DFT results

[PBEsol+DMFT at 600 K with a fixed double counting] TaCo6Ga (Fm-3m), double counting: fixed, bands: pbesol, kelvin: 600: share of the density of states projected onto magnetic ions at the poorer gap edge in dynamical mean-field theory (0 if there is no gap or a wide band sets it) = 0.00 %
[DFT-HSE06] CaBe2O3 (P-62m): magnetization M = 0.0 μB/atom
[DFT-r2SCAN] HfFe4Cu (F-43m): Hf-5d N(EF) per eV per Hf atom = 0.34, Fe-3d N(EF) per eV per Fe atom = 0.34, Cu-3d N(EF) per eV per Cu atom = 0.084
[DFT-r2SCAN] perovskite YTiO3: crystallographic density Dx = 5.33 g/cc, E_hull (compound itself excluded from the hull) = 22 meV/atom, cohesive energy per atom = 7.00 eV atom⁻¹